Computed values

We ran DFT-PBEsol on MnFe2Co4Ni2 (#156) (remark: doubtful) and found that its unit cell volume is 93.77 Å³, its number of atoms in the cell is 9 and its volume per atom is 10.42 Å³.
When Cs4BeSb2 (#166) is calculated with DFT-r2SCAN, the conventional cell volume (hexagonal axes) is 1068 Å³, the number of formula units Z is 3 and the volume per atom is 50.88 Å³.